Computed values

We ran DFT (r2SCAN) on orthorhombic ordered In₀.₇₅Al₀.₂₅As₀.₇₅Sb₀.₂₅ (Pmm2, #25) (at 2 GPa) (remark: without LO-TO splitting) and found that its highest-frequency Γ mode without LO–TO splitting is 349 cm-1.
When Ti6IrBi (Pm-3) (+0.5% biaxial strain in the (001) plane) is calculated with PET-OMat-S (machine-learned potential) (remark: without LO-TO splitting), the highest-frequency Γ mode without LO–TO splitting is 314 cm-1.